Compound & Symmetry & Method & Result \\
\hline
monoclinic K$_2$Li$_2$NpS$_4$ & C2/m & HSE06 & calculated minimum direct band gap 2.66 eV \\
monoclinic CsK(OH)I & P2$_1$/m & r²SCAN+rVV10 & m$_h$* along b 0.56 m_0; hole mass parallel to the c-axis 4.0 m_0 \\